Computed values

r2SCAN gives MoBiO₄ [No. 2] (spin-restricted) a formation enthalpy of -1.73 eV atom⁻¹.

HSE06 gives Al₆AgBa [No. 123] (remark: doubtful: it includes the strain energy of another functional's geometry) a formation enthalpy of -0.20 eV atom⁻¹.

PET-OMAD-S+D3(BJ) (machine-learned potential) predicts that Au₂Cs₃Br [No. 123] has a formation enthalpy of -0.77 eV atom⁻¹.

SevenNet-0 (machine-learned potential) gives Zn₄STe₃ [No. 25] a formation enthalpy of -0.53 eV atom⁻¹.

LDA gives Ni5ZnAl2 [Cmmm] (remark: doubtful: it includes the strain energy of another functional's geometry) a formation enthalpy of -0.50 eV atom⁻¹.

r2SCAN predicts that SnHgCuAuS₄ [No. 82] has a formation enthalpy of -0.28 eV atom⁻¹.

r2SCAN predicts that NdOBr [P4/nmm] has a formation enthalpy of -3.17 eV atom⁻¹.

r2SCAN+rVV10 gives ZrP₂O₆S [No. 122] a formation enthalpy of -2.43 eV atom⁻¹.

r2SCAN+rVV10 predicts that Cs2TeI2Cl4 [I4/mmm] has a formation enthalpy of -1.38 eV atom⁻¹.

LDA predicts that C₅H₄N₂O₃Se₂ [No. 2] (remark: doubtful: it includes the strain energy of another functional's geometry) has a formation enthalpy of -0.43 eV atom⁻¹.

HSE06 predicts that Ca2CdO3 [C2/m] has a formation enthalpy of -2.39 eV atom⁻¹.

r2SCAN predicts that AgH3F4 [R-3c] has a formation enthalpy of -1.55 eV atom⁻¹.

HSE06+D3 gives BeCdTe₂ [No. 122] a formation enthalpy of -0.44 eV atom⁻¹.

r2SCAN gives MgNi2P2 [I4/mmm] a formation enthalpy of -0.59 eV atom⁻¹.

r2SCAN predicts that Pb₄CdRb₃ [No. 59] has a formation enthalpy of -0.28 eV atom⁻¹.

r2SCAN predicts that B-type yttria (spin-restricted) has a formation enthalpy of -3.84 eV atom⁻¹. Experimentally, Y2O3 (C) has a formation enthalpy of -1905.3 kJ/mol, or -3.9494 eV/atom (298 K).